First-principles data

Ba3MgNb2O9 (P-3m1) | RPBE | optical dielectric constant: 4.77
Rb3Y3NpO8 (R-3m) | r2SCAN+U | mean atomic volume: 18 Å³/atom